Calculated properties

r2SCAN+rVV10 gives C16H14CuIN2S3 in P-1 a ΔEf of 0.0 eV/atom.

r2SCAN meta-GGA gives La3Rh2AgIn3 in P-62m a ΔEf of -0.7 eV/atom.

DFT-LDA predicts that Bi2PbS4 in R-3m has a ΔEf of -0.5 eV/atom.

r2SCAN meta-GGA gives Ce5CmN6 in C2/m a ΔEf of -1.7 eV/atom.

r2SCAN meta-GGA predicts that PbAl2Sb2O7 in R32 has a ΔEf of -2.1 eV/atom.

optPBE-vdW predicts that Sn2AuCuCa in P2/m ((1,1) superlattice) (remark: doubtful: it includes the strain energy of another functional's geometry) has a ΔEf of -0.4 eV/atom.

r2SCAN meta-GGA predicts that Al17Pd8Si4 in I4_1/a has a ΔEf of -0.4 eV/atom.

r2SCAN meta-GGA gives CdCu2SiTe2S2 in Fmm2 a ΔEf of -0.4 eV/atom.